Computed values

Formula; Space group; Functional; Linear thermal expansion coefficient α_c at 300 K calculated with a machine learning interatomic potential [ppm/K]
PdAu; R-3m, rhombohedral; a learned potential, quasi-harmonic to first order, on a structure that the potential relaxed and DFT didn't; 11.1